First-principles data

PuIr2Si2 (P4/nmm) was studied in DFT-r2SCAN, where its states at Fermi level with spin-orbit coupling equals 0.85 per eV per atom.
Within r²SCAN+rVV10, La3NiBi (Pnma) is found to have a states at Fermi level with spin-orbit coupling of 0.29 per eV per atom.
Y2PdSn4 (Amm2) was studied in DFT-r2SCAN, where its states at Fermi level with spin-orbit coupling equals 0.30 per eV per atom.
Li2UPd5 (I4/mmm) was studied in DFT-r2SCAN, where its states at Fermi level with spin-orbit coupling equals 0.47 per eV per atom.
La4RuPt (C2/c) was studied in DFT-r2SCAN, where its states at Fermi level with spin-orbit coupling equals 0.76 per eV per atom and its cohesive energy with spin-orbit coupling equals 5.02 eV/atom.
Within DFT-r2SCAN, Ta3W (Cm) is found to have a states at Fermi level with spin-orbit coupling of 1.02 per eV per atom and a cohesive energy with spin-orbit coupling of 7.57 eV/atom.
Within DFT-r2SCAN, ScRuSn (I4/mmm) is found to have a states at Fermi level with spin-orbit coupling of 0.27 per eV per atom.
Y6RhSn2 (P-62m) was studied in DFT-r2SCAN, where its states at Fermi level with spin-orbit coupling equals 0.74 per eV per atom.
Within r²SCAN+rVV10, Ba3Rh4Sb4 (Immm) is found to have a states at Fermi level with spin-orbit coupling of 0.66 per eV per atom.
Within DFT-r2SCAN, MgPt2In2 (Pmmn) is found to have a states at Fermi level with spin-orbit coupling of 0.41 per eV per atom.
Li3Ba2CdBi4 (P-4m2) was studied in r²SCAN+rVV10, where its states at Fermi level with spin-orbit coupling equals 0.10 per eV per atom.
Within DFT-r2SCAN, Pt8CuGa2 (C2/m) is found to have a states at Fermi level with spin-orbit coupling of 0.74 per eV per atom.